crystal & symmetry & system & method & result \\
\hline
LaFeSi & P4/nmm & - & PBEsol+U & average volume per atom 19 A^3/atom \\
monoclinic PrSc$_3$(BO$_3$)$_4$ & - & - & r²SCAN & rms displacement of B along the a axis at 298 K 0.077 angstrom; rms vibrational amplitude of B in the b direction at 298 K 0.070 angstrom; root-mean-square displacement of boron along the c axis at 298 K 0.080 angstrom; rms displacement of O along the a axis at 298 K 0.097 angstrom; rms vibrational amplitude of O in the b direction at 298 K 0.089 angstrom; root-mean-square displacement of oxygen along the c axis at 298 K 0.100 angstrom \\
2H-MoTe$_2$ & - & - & r2SCAN+rVV10 & sum of the 0 K compliance matrix elements S$_{11}$ and S$_{12}$ 6.48 1/TPa; 0 K compliance matrix element S$_{13}$ -1.70 1/TPa; 0 K compliance matrix element S$_{33}$ 24.4 1/TPa \\
olivine-type Ca$_2$SiS$_4$ & - & S antisite on the Si site & DD-RSH-CAM & double donor level (2+/+) above E$_v$ 1.63 eV; double donor level (2+/+) below E$_c$ 3.65 eV; donor level (+/0) above E$_v$ 1.98 eV; donor level (+/0) below E$_c$ 3.30 eV; acceptor level (0/-) above E$_v$ 2.87 eV; acceptor level (0/-) below E$_c$ 2.42 eV \\